DFT results

Crystal & Space group & System & Method & Remark & Result \\
\hline
C4H9N5 & C2/c & -1% biaxial strain in the (001) plane & r²SCAN+D3(BJ) & doubtful & directionally averaged hole effective mass (harmonic mean) 3.810 m₀ \\
K2CaMgP2 & P-4m2 & - & TASK & doubtful & directionally averaged hole effective mass (harmonic mean) 2.750 m₀ \\
Sn$_{2}$GeSiO$_{8}$ & Imm2 & - & r2SCAN & - & directionally averaged hole effective mass (harmonic mean) 1.399 m₀ \\
AlCdSiN$_{3}$ & P2$_{1}$ & - & r2SCAN & - & directionally averaged hole effective mass (harmonic mean) 1.125 m₀ \\
Lu$_{3}$YS$_{8}$ & P1 & - & r2SCAN & - & directionally averaged hole effective mass (harmonic mean) 0.855 m₀; G$_{H}$ 36.43 GPa; polycrystalline Young's modulus (Hill) 94.80 GPa; VRH Poisson's ratio 0.301; longitudinal sound velocity v$_{l}$ (polycrystalline) 4.829 km s⁻¹ \\
La$_{2}$GeTiO$_{6}$ & R-3 & - & r2SCAN & doubtful & directionally averaged hole effective mass (harmonic mean) 0.577 m₀ \\
NbTlO$_{4}$ & P2/c & - & PBEsol & doubtful & directionally averaged hole effective mass (harmonic mean) 1.286 m₀ \\
La$_{2}$KCsO$_{4}$ & P-6m2 & - & PBEsol & - & directionally averaged hole effective mass (harmonic mean) 1.673 m₀; G$_{H}$ 31.80 GPa; polycrystalline Young's modulus (Hill) 83.05 GPa; single-crystal elastic constant C11 157.7 GPa; single-crystal elastic constant C12 59.71 GPa \\
LaY$_{3}$Ge$_{2}$Mo$_{2}$O$_{16}$ & C2 & - & PBEsol & doubtful & directionally averaged hole effective mass (harmonic mean) 3.697 m₀ \\